rVV10 predicts that monoclinic As2Te3 (-4.5% uniaxial strain along [001]) has a lowest optical phonon at the zone centre (negative if imaginary) of 43.60 cm⁻¹.
HSE06+D3(BJ) gives MgTe [R-3m, no. 166] a mean electron mass of 0.36 m_e.